DFT results

Calculations on K$_2$Y$_4$Cu$_4$Se$_9$ (space group #12) (T = 300 K) with r2SCAN yield a median group speed of heat-carrying modes in the direction of poorest heat conduction of 1.4 km s⁻¹ and a τ$_{median}$ of heat carriers along the axis of smallest κ of 16 ps.
Calculations on La$_3$Rh$_2$Pd$_2$Ge$_4$ (space group #71) with r2SCAN yield a λ$_{dip}$ (reflectance) of 390 nm and a R$_{min}$ at the reflectivity dip of 39 %.
With r2SCAN, we obtain for CaFe$_2$AsP (space group #107) a T$_{MFA}$ of 523 K, a paramagnetic Curie temperature θ$_p$ of -1120 K, a width of the magnon spectrum of 415 meV, a speed of the fastest magnons of 110 km s⁻¹ and a smallest spin wave velocity of 52 km s⁻¹.
With HSE06+SOC, we obtain for the In$_{0.6875}$Al$_{0.3125}$As$_{0.9375}$P$_{0.0625}$–InP heterointerface, (001) orientation, at the in-plane lattice constant of InP a barrier height for electrons going from In$_{0.6875}$Al$_{0.3125}$As$_{0.9375}$P$_{0.0625}$ to InP of 0.011 eV, a barrier height for holes going from In$_{0.6875}$Al$_{0.3125}$As$_{0.9375}$P$_{0.0625}$ to InP of 0.308 eV, a computed energy gap of In$_{0.6875}$Al$_{0.3125}$As$_{0.9375}$P$_{0.0625}$ of 1.065 eV and a computed energy gap of InP of 1.384 eV.
Calculations on Ag$_2$SnBi (space group #123) with r2SCAN yield an Ag 4d orbital occupancy per atom of 9.8, a centroid of the occupied Ag 4d PDOS (E$_F$ = 0) of -5.10 eV, a Sn 5s orbital occupancy per atom of 1.8, a centroid of the occupied Sn 5s PDOS (E$_F$ = 0) of -6.82 eV, a Sn 5p orbital occupancy per atom of 2.7 and a centroid of the occupied Sn 5p PDOS (E$_F$ = 0) of -3.34 eV.
With r2SCAN, we obtain for YMg$_4$Ag$_2$ (space group #65) a L* of 86, a CIE 1976 a* coordinate of 1, a yellowness (b*) of -1 and a chroma C* of 1.
Calculations on HfZrNi$_4$Ga$_2$ (space group #187) with r2SCAN yield a shear modulus of 73.3 GPa, a Young's modulus of 192 GPa, a Poisson ratio (ν) of 0.31, a ρ of 9.38 g/cm3, a modulus of hydrostatic compression of 169 GPa and an elastic anisotropy index Aᵁ of 0.09.
With r2SCAN, we obtain for Fe$_5$Mn$_3$ (space group #139) a ρ of 7.829 g/cm3, an average distance from each atom to its closest neighbor of 2.461 angstrom, a cell length a of 4.014 angstrom, a unit cell dimension c of 11.69 angstrom and a mean bond length between the Mn site and its 8 nearest neighbours of 2.473 angstrom.
Calculations on LiSr$_2$AgP$_2$ (space group #59) with PBEsol yield an atomic volume of 22.0 Å^3/atom.
With r2SCAN, we obtain for orthorhombic Sc2ZnB6 (space group Pbam) a formation energy from the elements of -0.58 eV/atom.
With PET-OMAD-S (machine-learned potential), we obtain for TiTa$_2$Nb$_2$ (space group #12) (remark: without LO-TO splitting) a highest phonon wavenumber at q = 0 (without LO–TO splitting) of 188 cm⁻¹.
With r2SCAN, we obtain for the (0001) surface of Ba2O(OH)2 (space group R-3m) a surface energy of 0.09 J/m^2.
With HSE06, we obtain for the (010) surface of lithiowodginite (LiTa$_3$O$_8$) (top layer 2 O, then 2 O and Ta, from the bulk band edges) a surface EA of 3.93 eV.
With r2SCAN, we obtain for NiRh$_5$Ir$_6$ (space group #71) a density of states at the Fermi level of 1.13 per eV per atom.
Calculations on SiSe (space group #74) with HSE06 yield an optical permittivity ε$_{opt}$ of 6.10, an optical index n of 2.47, a birefringence magnitude of 0.532, a sub-gap reflectivity R of 0.179 and an electronic polarizability volume of 7.90 Å³ per formula unit.
Calculations on holes in BaGa(BO$_3$)F$_2$ (space group #176) with HSE06+SOC yield a maximum S²σ/τ at 300 K of 23 ×10¹⁰ W/(m K² s), a maximum S²σ/τ at 600 K of 30 ×10¹⁰ W/(m K² s) and a maximum S²σ/τ at 900 K of 30 ×10¹⁰ W/(m K² s).
Calculations on Ba$_3$Pt$_4$Sb$_4$(015) surface (space group #71) with r²SCAN+rVV10 yield a surface energy of 0.86 J/m^2.
With HSE06, we obtain for the (001) surface of CaNi4Si6 (space group I-42m) (12.6 Å film) (remark: doubtful: it includes the strain energy of another functional's geometry) a surface energy of 1.12 J/m^2.
With r2SCAN, we obtain for CaMoN3 (space group C2/m) a ρ of 4.23 g/cm3, a formation energy with respect to competing phases of 115 meV atom⁻¹ and a cohesive energy E$_c$ of 5.17 eV/atom.
Calculations on Ti$_8$CoAg$_3$ (space group #123) with r2SCAN yield a Drude plasma frequency of 3.09 eV, a Fermi-surface rms average of v$_F$ of 3.36 ×10⁵ m/s, a resistivity–mean free path product (ρλ) of 18.8 ×10⁻¹⁶ Ω m², a lowest free-carrier plasma energy of 2.39 eV, a largest principal value of ω$_p$ of 3.39 eV and a best-axis ρλ of 15.8 ×10⁻¹⁶ Ω m².
Calculations on filled skutterudite CeFe4Sb12 with r2SCAN yield a Fermi-level density of states g(E$_F$) in the presence of SOC of 0.23 per eV per atom.
Calculations on BiInTe (space group #62) (T = 300 K) with r²SCAN+rVV10 yield a phonon frequency at which cumulative κ$_{lat}$ reaches 50% of the total of 24 cm⁻¹ and a phonon frequency at which cumulative κ$_{lat}$ reaches 90% of the total of 49 cm⁻¹.
With HSE06, we obtain for GdCl$_3$ (space group #63) a computed VBM–CBM gap of 4.56 eV.
Calculations on Sc$_2$Mn$_4$Si$_3$C$_3$ (space group #15) with r2SCAN yield a centroid of the occupied C 2p PDOS (E$_F$ = 0) of -4.21 eV.
Calculations on Zr$_4$SnC$_2$Sb (space group #187) with MACE-MPA-0 (machine-learned potential) yield an atomic volume of 17.9 Å^3/atom.
With r²SCAN shifted to the HSE06 gap, we obtain for Cs$_2$SeOF$_4$ (space group #63) an optical absorption edge at 1 μm⁻¹ (direct transitions only) of 6.79 eV, a computed optical absorption onset relative to E$_g$ of 0.06 eV, an optical absorption edge at 10 μm⁻¹ (direct transitions only) of 6.84 eV, a coefficient of direct absorption for 589 nm light of 0.00 per μm and an ideal solar cell efficiency η (thickness L = 0.5 μm, direct absorption) of 0.0 %.
Calculations on a chemically disordered alloy of Ga$_{0.533}$Bi$_{1.467}$Te$_3$ (space group #166) with r²SCAN+rVV10 (remark: The cell didn't keep the structure that is given, since its atoms moved up to 1.1 Å from their sites, so its values are those of a distorted form) yield a mixing enthalpy ΔH$_{mix}$ of 4.2 meV atom⁻¹, a symmetric Margules parameter W of 0.054 eV per shared site, a ρ of 7.01 g/cm3 and a deviation from Vegard's law, (V − V$_{Vegard}$)/V$_{Vegard}$ of 5.6 %.
Calculations on AcURu$_2$ (space group #166) with r2SCAN yield a magnetic moment at the U site of 0.69 μ_B and a magnetic moment at the Ru site of -0.17 μ_B.
With r2SCAN, we obtain for a-In$_{0.95}$Ge$_{0.05}$O$_x$ (remark: a learned potential made the glass) an ε$_s$ of 15.626.
With r²SCAN+rVV10, we obtain for Ca$_2$TeS (space group #194) an E$_{hull}$ of 62 meV atom⁻¹, a cohesive energy E$_c$ of 4.65 eV/atom, a ρ of 3.66 g/cm3 and a SOC-corrected formation energy of -2.139 eV/atom.
Calculations on the tetragonal HfO$_2$(100) (distorted by relaxation)/rutile IrO$_2$(100) interface with r²SCAN+rVV10 (remark: an idealized interface; this method failed its lab check) yield an inverse interfacial capacitance density in the optical limit of 2.3 m²/F and a clamped-ion EOT penalty of 0.8 angstrom.
With r2SCAN, we obtain for AgMnIn$_4$S$_8$ (space group #160) a d ln μ/d ln V of the magnetic moment μ of 0.46 and a modulus of hydrostatic compression of 72.9 GPa.